Computed values

Crystal  Symmetry  System  Theory  Remark  Theoretical maximum bandgap in the neighbourhood of the Fermi energy [eV]  observed
alpha-quartz SiO2  P3221  Na substituting for Si, 1 in 9  r2SCAN0  doubtful  3.658  undoped SiO2 (quartz, P3121): band gap = 9.0 eV (approximate)